Calculated properties

r2SCAN+rVV10 run on SrAu2O4(100) (I41/a)/Cu2HgSiS4(110) (Pmn21) interface finished: work of separation = 1.33 J/m², shortest distance across = 1.88 Å, interface dipole = 0.69 eV